Crystal, Symmetry, Case, Method, Remark, Result
Y6C3S2, C2/m, -, DFT (r2SCAN), -, electric field gradient Vzz at S -0.48 ×10²¹ V/m²; sulfur electric field gradient (EFG) asymmetry parameter 0.16; magnitude of CQ(S) 0.798 MHz; S NQR frequency ν_NQR (highest line) 0.401 MHz
"a-O-Te (33.3 at.% Te, balance O)", -, "vanadium dopant on a tellurium site, mean over sites", hybrid DFT (HSE06), this method missed its lab check; a learned potential made the glass, "vertical defect level above Ev, charge state 0 to +1 0.42 eV; vertical charge transition level below the CBM, charge 0 to +1 3.51 eV; vertical defect level above Ev, charge state 0 to -1 3.82 eV; vertical charge transition level below the CBM, charge 0 to -1 0.10 eV; vertical defect level above Ev, charge state -1 to 0 0.95 eV; vertical charge transition level below the CBM, charge -1 to 0 2.97 eV"